{"compound": "TaFeNi₂", "space_group": "#38", "method": "PBEsol+DMFT", "Sommerfeld constant [mJ/(mol K²)]": 18.884}